When Co2Ir5Ni2 (C2/m) is calculated with r²SCAN, the resistivity times mean free path along worst axis is 13.2 ×10⁻¹⁶ Ω m² and the spin polarisation of current is 5 %.
We ran r2SCAN+rVV10 on Sr4SbAs (P4/mmm) (remark: metallic, and in good metals electrons carry most of the heat) and found that its electronic thermal conductivity by Wiedemann Franz at 300 K (r2SCAN) is 23 W/(m K), its bulk over shear modulus is 1.81, its longitudinal sound speed is 3.75 km/s, its transverse sound speed is 2.12 km/s, its mean sound speed is 2.35 km/s, its Debye temperature is 211 K and its minimum lattice thermal conductivity is 0.40 W/(m K).
When Ca2InPt2 (Immm) is calculated with r²SCAN, the quadrupole coupling size (In) is 432 MHz and the highest NQR line (In) is 71.2 MHz.
We ran PET-OMAD-S (machine-learned potential) on AgCuIn2S2Se2 (P1) and found that its formation energy is -0.42 eV per atom.
We ran r2SCAN+rVV10 on Bi3SbTe6 (R-3m) and found that its bulk modulus is 30 GPa.
When Pb6S5Se (C2/m) is calculated with r2SCAN50, the calculated band gap is 2.64 eV.
When the Ge/SiGe (78.125% Ge) heterojunction (substrate: Ge(001)) is calculated with HSE06+SOC, the electron barrier from the first layer into the second is -0.039 eV, the hole barrier from the first layer into the second is 0.136 eV, the calculated first layer's gap is 0.716 eV and the calculated second layer's gap is 0.813 eV.
When the (0001) surface of SbSiTe3 (R-3) is calculated with r²SCAN, the surface energy is 0.04 J/m².
We ran r2SCAN with HSE06 band edges on the Si vacancy in MgNa2O12Si5 pyroxene (2f position, fractional coordinates 0.5, 0.85, 0.25) and found that its transition level above valence band (-3/-4) is 4.78 eV and its transition level below conduction band (-3/-4) is 2.23 eV.
We ran r²SCAN on the (001) face of Ag2Ba2CoO2Se2 (I4/mmm) (terminated by a half layer of Se, with Ba beneath, from the bulk band edges) and found that its surface ionization energy is 4.76 eV.
We ran r²SCAN on Fe4LaY (F-43m) and found that its volume is 17.2 Å³ per atom.
When SrBr2·H2O (Pnma) is calculated with r²SCAN, the elastic constant (C44) is 16.1 GPa, the elastic constant (C55) is 11.4 GPa and the elastic constant (C66) is 14.7 GPa.